Computed values

- potassium yttrium carbonate (KY(CO3)2) in R-3: r²SCAN+rVV10 cell volume V (hexagonal axes, 30 atoms) 411.3 Å³
- PbZn26OS26 in P1: r²SCAN unit cell volume (54 atoms) 1059 Å³, volume per atom 19.61 Å³
- Li3AgCl4 in I-42m: HSE unit cell volume 354.7 Å³, number of atoms in the cell 16
- calcium chloride (CaCl2) in R-3m: r²SCAN+D3(BJ) volume of the conventional unit cell (hexagonal axes) 244.9 Å³, number of atoms in the cell 9
- Ir2PdGe3 in P4/mmm: PET-OMat-S (machine-learned potential) unit cell volume 91.67 Å³, number of atoms in the cell 6
- RbAu2Br7 in C2/c: r²SCAN+rVV10 conventional cell volume 1284 Å³, number of atoms in the cell 40, volume per atom 32.11 Å³
- HfRh2Zn in Immm: PET-OMat-S (machine-learned potential) volume of the unit cell (8 atoms) 123.4 Å³, volume per atom 15.43 Å³
- BaMgTe2O7 in Ama2: SevenNet-0+D3(BJ) (machine-learned potential) volume of the unit cell 630.4 Å³, number of formula units Z 4
- β-tin monoselenide: rVV10 cell volume 225.6 Å³, number of formula units Z 4
- NaNbS2 in P6_3/mmc: LAK volume of the conventional unit cell 146.6 Å³, number of formula units Z 2
- SrIn2SbP in P63mc: rev-vdW-DF2 cell volume V 309.0 Å³, number of formula units Z 2, volume per atom 30.90 Å³
- La2PtGe3 in Pmm2: r²SCAN conventional cell volume 139.8 Å³, number of atoms in the cell 6
- Ba2MnPtO6 in P-6m2: r²SCAN+U unit cell volume (20 atoms) 289.8 Å³
- TaIrCo2 in P4/mmm: GGA-PBEsol volume of the conventional unit cell (4 atoms) 50.76 Å³
- tantalum borate (TaBO4) in I4_1/amd: PBE0 conventional cell volume (24 atoms) 211.2 Å³
- VMo2 in I4/mmm: WC unit cell volume (Z = 2) 87.78 Å³
- barium hexafluorohafnate (BaHfF6) in Pmma: r²SCAN+rVV10 volume of the unit cell 213.0 Å³, number of atoms in the cell 16
- Al3GaS2Se4 in Cm: MACE-MPA-0 (machine-learned potential) unit-cell volume 561.7 Å³, number of atoms in the cell 20
- La2Sc2Bi2P in I4/mmm: GGA-PBEsol cell volume V (Z = 2) 389.1 Å³
- gallium monochloride (GaCl) in C2/m: r²SCAN+rVV10 volume of the unit cell 212.6 Å³, number of formula units Z 4
- LaLuAl2O6 in R32: MACE-MPA-0 (machine-learned potential) cell volume V (hexagonal axes, 30 atoms) 319.1 Å³
- MgZn4O5 in P6_3mc: r²SCAN volume of the unit cell 237.2 Å³, number of formula units Z 2
- Ga3AsSb2 in I-4m2: r²SCAN volume of the unit cell 321.0 Å³, number of formula units Z 2
- wurtzite boron phosphide in P6_3mc: DFT-LDA cell volume V 45.28 Å³, number of formula units Z 2, volume per atom 11.32 Å³